First-principles data

Compound  Symmetry  lab value  Theory  Remark  Result
Fe3Zr2Sc  No. 123  -  r²SCAN  -  density 6.68 g/cc
Sr2LaScO5  C2  -  r²SCAN  -  density 5.22 g/cc; energy relative to competing phases 39 meV per atom
BiInY6O2  No. 225  -  r²SCAN  -  density 6.732 g/cc; mean nearest-neighbour distance 2.592 Å; cell length a 9.573 Å; average distance from In to its 12 nearest neighbors 3.385 Å; average distance from Bi to its 12 nearest neighbors 3.385 Å
Mn7Co3O11  No. 6  -  r2SCAN+U  -  density 5.44 g/cc; energy relative to competing phases 78 meV per atom
NbTaSrCa2BaO9  No. 156  -  r²SCAN  -  density 5.111 g/cc; mean nearest-neighbour distance 2.097 Å; cell length a 5.788 Å; length of lattice vector c 8.098 Å; average distance from Ba to its 9 nearest neighbors 2.871 Å; average distance from Ca to its 9 nearest neighbors 2.766 Å
Hf3SnO8  I-42m  -  r²SCAN  -  density 9.651 g/cc; mean nearest-neighbour distance 2.029 Å; cell length a 5.066 Å; length of lattice vector c 10.49 Å; average distance from Hf to its 4 nearest neighbors 2.082 Å; average distance from Sn to its 4 nearest neighbors 1.976 Å
BaTe2  I4/mcm  -  r²SCAN  -  density 5.49 g/cc; energy relative to competing phases -12 meV per atom; cohesive energy per atom 3.62 eV atom⁻¹
UCrBa2O6  No. 225  -  r2SCAN+U  -  density 7.61 g/cc
Rh5RuTi6  No. 71  -  r²SCAN  elastically unstable  density 8.49 g/cc
amorphous P12Se88  -  -  r2SCAN+rVV10  a learned potential made the glass  density 4.00 g/cc
Cs3C8  R-3m  -  r2SCAN+rVV10  -  density 2.52 g/cc; energy relative to competing phases 21 meV per atom; cohesive energy per atom 5.87 eV atom⁻¹; DOS at the Fermi level 0.42 per eV per atom
amorphous La40Al38Ge22 oxide  -  -  r2SCAN+rVV10  a learned potential made the glass  density 4.83 g/cc
BaTl4Te7  No. 127  -  r2SCAN+rVV10  -  density 7.68 g/cc; cohesive energy per atom 2.97 eV atom⁻¹
Cs24Cr7O28Te  No. 1  -  HSE06  -  density 4.76 g/cc; energy relative to competing phases 55 meV per atom
NiSrO2  No. 63  -  r²SCAN  -  density 5.36 g/cc; cohesive energy per atom 5.08 eV atom⁻¹
amorphous Zr71Y15Si14 oxide  -  -  r2SCAN+rVV10  a learned potential made the glass  density 5.060 g/cc; Young's modulus (Y) 129.735 GPa; mean cation coordination number 6.211; bond length (mean) 2.125 Å; formation energy -3.592 eV atom⁻¹
Bi2GeO5  Pnma  -  r²SCAN  -  density 7.89 g/cc
rutile (TiO2)  -  density = 4260 kg/m³ (rutile, 298 K), cohesive energy = 458 kcal/mol (rutile)  r²SCAN  -  density 4.25 g/cc; energy relative to competing phases 14 meV per atom; cohesive energy per atom 6.77 eV atom⁻¹
amorphous Si80Zr20 oxide  -  -  r2SCAN+rVV10  a learned potential made the glass  density 2.703 g/cc; Young's modulus (Y) 59.4 GPa; mean cation coordination number 4.17; bond length (mean) 1.709 Å; formation energy -3.08 eV atom⁻¹
Zr6O2N  No. 162  -  r²SCAN  -  density 6.87 g/cc; energy relative to competing phases 13 meV per atom; cohesive energy per atom 6.73 eV atom⁻¹; DOS at the Fermi level 0.57 per eV per atom
InScTl2S4  No. 166  -  r2SCAN+rVV10  -  density 6.20 g/cc; cohesive energy per atom 4.14 eV atom⁻¹
a-HfO2-Lu2O3-ZrO2-Ta2O5 (molar ratio 72.8:11:11.6:4.6)  -  -  r2SCAN+rVV10  a learned potential made the glass  density 8.837 g/cc; Young's modulus (Y) 128.821 GPa; mean cation coordination number 6.281; bond length (mean) 2.121 Å; formation energy -3.667 eV atom⁻¹
SnAuNi  No. 62  -  r2SCAN+rVV10  -  density 11.94 g/cc; energy relative to competing phases 15 meV per atom; cohesive energy per atom 4.18 eV atom⁻¹; DOS at the Fermi level 0.42 per eV per atom
SnPbGePAs  No. 1  -  r²SCAN  -  density 6.250 g/cc; mean nearest-neighbour distance 2.575 Å; cell length a 3.888 Å; cell parameter along the b axis 5.163 Å; length of lattice vector c 7.397 Å; average Pb-site bond length (4 nearest neighbors) 3.068 Å